Calculated properties

HSE06 + spin-orbit coupling predicts that p-type transport in La2MgSnO6 [R-3, rhombohedral] has a S (300 K, doping 1e+18 cm⁻³) of 761 μV K⁻¹, a S (300 K, doping 1e+19 cm⁻³) of 562 μV K⁻¹, a S (300 K, doping 1e+20 cm⁻³) of 365 μV K⁻¹ and a S (300 K, doping 1e+21 cm⁻³) of 172 μV K⁻¹.
DFT-r2SCAN gives SrSnN [P4/nmm, tetragonal] an interband ε_2 at 0.5 eV of 8.5, an interband ε_2 at 0.75 eV of 5.3, an interband ε_2 at 1 eV of 4.5, an interband ε_2 at 1.25 eV of 4.5, an interband ε_2 at 1.5 eV of 2.9 and an interband ε_2 at 2 eV of 2.0.
DFT-r2SCAN gives SiB4As3 [I-42m] (spin-orbit: if heavy) an electrical resistivity of a square nanowire 8 nm wide at 300 K (r2SCAN, with any SOC correction) of 30.0 micro-ohm cm.
DFT-r2SCAN gives Ni3AuC [Pm-3m] a CIE 1976 lightness of 80, a CIELAB a* of -3, a b* of 17 and a metric chroma C*_ab of 18.
r²SCAN+U gives tetragonal Ca3Mn2Ge3O12 garnet (T = 300 K) an ω at 50% κ_ph accumulation (100 nm grains) of 80 cm^-1 and an ω at 90% κ_ph accumulation (100 nm grains) of 212 cm^-1.
DFT-r2SCAN predicts that Ca2RuO4 [I4/mmm, tetragonal] has a bare Drude plasma energy of 2.59 eV, a smallest principal Drude plasma energy ħω_p of 0.73 eV, a lowest bulk plasmon energy of 1.39 eV, a width Δ(ħω) of the transparency band above the plasmon of 0.91 eV, a percentage of solar radiation absorbed by an opaque slab of 72 % and a daylight transmittance of a 10 nm film of 85 %.
DFT-HSE06 predicts that AuAgBi4 [P4/mmm, tetragonal] has a softest optical mode frequency at q = 0 (negative if unstable) of 47.07 cm^-1.
DFT-r2SCAN predicts that Sr2CaPt2 [Immm, orthorhombic] has an interband ε_2 at 0.5 eV of 32, an interband ε_2 at 0.75 eV of 24, an interband ε_2 at 1 eV of 23, an interband ε_2 at 1.25 eV of 20, an interband ε_2 at 1.5 eV of 15 and an interband ε_2 at 2 eV of 9.6.
DFT-r2SCAN predicts that La3Rh4Bi2Sb2 [P-3m1, trigonal] has an average volume per atom of 24.2 A^3/atom.
revTPSS predicts that rhombohedral B4C [R-3m, rhombohedral] has a theoretical minimum direct band gap of 1.71 eV. As measured, B4C (R-3m) has a band gap of 2.0 eV (icosahedral).
DFT-r2SCAN predicts that Zr4ON3 [Cmmm] has an average Bader volume of Zr of 11.9 Å³, an average Bader volume of O of 11.9 Å³ and an average Bader volume of N of 12.5 Å³.
DFT-HSE06 gives Ra3CoNb2O9 [P-3m1, trigonal] a theoretical minimum direct band gap of 3.78 eV and a theoretical band-gap energy (incl. SOC) of 3.64 eV.
DFT-r2SCAN predicts that YCu3Zn [I4mm, tetragonal] has a σ_abs/V for a small spherical nanoparticle in water at λ = 400–700 nm of 28 μm²/μm³ and a σ_abs/V for a small spherical nanoparticle in water at λ = 700–1350 nm of 2.6 μm²/μm³.
r²SCAN with HSE06's shift gives amorphous Ge12As5Se83 (remark: a learned potential made the glass) a n(1550 nm) of 2.607.
N12 predicts that BeZnSi2As4 [I-4, tetragonal] has a bulk elastic modulus of 82 GPa.
DFT-HSE06 predicts that the H–F complex (H_i–F_O) in zircon-type ZrSiO4 has a metastable (2+/+) CTL above the VBM of 5.47 eV, a metastable (2+/+) CTL below the CBM of 0.98 eV, a metastable (+/0) CTL above the VBM of 2.45 eV and a metastable (+/0) CTL below the CBM of 4.00 eV.
DFT-r2SCAN gives ZrBe5 [P6/mmm, hexagonal] an elastic tensor component C11 of 244 GPa, an elastic tensor component C12 of 92.6 GPa, an elastic tensor component C13 of 52.8 GPa, an elastic tensor component C33 of 278 GPa and an elastic tensor component C44 of 169 GPa.
r²SCAN+rVV10 predicts that BaAgP(0001)/Bi2Te2Se(0001) has a work of separation per unit area of 0.759 J/m², a shortest nearest-neighbor distance across the interface of 3.58 Å and an interface dipole potential of -2.16 eV.
DFT (LDA) gives ZrC [P6/mmm, hexagonal] (in the ZrO lattice) a theoretical band gap E_g of 0.00 eV.
DFT-r2SCAN predicts that CrZn2Al [P4/mmm] has a CIE 1976 lightness of 77, a CIELAB a* of 3, a b* of -8 and a metric chroma C*_ab of 8.
r²SCAN+rVV10 predicts that Cs3InSb2 [Ibam, orthorhombic] has a mean net atomic charge of Cs from Bader analysis of 0.69 e, a mean net atomic charge of In from Bader analysis of 0.39 e and a mean net atomic charge of Sb from Bader analysis of -1.23 e.
DFT-r2SCAN predicts that InNbO4 [C2/m, monoclinic] has an electron Fröhlich coupling constant of 5.39, a hole polaron coupling constant (Froehlich alpha) of 5.10, a hole-polaron binding energy E_b of 392 meV and an effective LO phonon energy ħω_LO of 72 meV.
DFT-PBEsol gives MgTaSb [P4/nmm] an electronic density of states near the Fermi level (within about 0.2 eV) of 0.749 states/eV per atom, a ħω_p (directional average) of 3.336 eV, an ω_p (basal plane) of 3.825 eV, an ω_p ∥ c of 2.031 eV, a bulk resistivity × MFP, directional mean of 14.95 10⁻¹⁶ Ω m² and an in-plane ρλ product of 11.74 10⁻¹⁶ Ω m².
r²SCAN + spin-orbit coupling predicts that HgZnTe2 [Cm] (remark: The undoped crystal's own electrons and holes change the coefficient by 10 μV/K or more up to 10¹⁸ per cm³ at 600 K and up to 10¹⁹ at 900 K, and the second set's often at heavier doping and lower temperature too. Those values, of which some even have their sign reversed, hang on the gap, and on giving electrons and holes the same relaxation time. r2SCAN usually makes a gap too narrow. HSE06 gives these bands a gap of 0.72 eV) has a thermoelectric power of the undoped crystal at 300 K with density-of-states scattering of -523 μV K⁻¹, a thermoelectric power of the undoped crystal at 600 K with density-of-states scattering of -252 μV K⁻¹ and a thermoelectric power of the undoped crystal at 900 K with density-of-states scattering of -167 μV K⁻¹.